InAlAs2 (R3m), Ce on In's site, in the growth that favours it most by r2SCAN+rVV10 with HSE06 band edges => formation energy with Fermi level at valence band top (charge +1) 2.40 eV, formation energy with Fermi level at valence band top (charge 0) 2.47 eV, formation energy with Fermi level at valence band top (charge -1) 4.30 eV, formation energy with Fermi level at valence band top (charge -2) 6.20 eV
Bi2TeO6 (P21/c), Sb at the Te position, assuming phase equilibrium with the bulk decomposition products by r2SCAN with HSE06 band edges (remark: further charges may be stable) => formation energy with Fermi level at valence band top (charge +1) 1.34 eV, formation energy with Fermi level at valence band top (charge 0) 1.94 eV, formation energy with Fermi level at valence band top (charge -1) 3.14 eV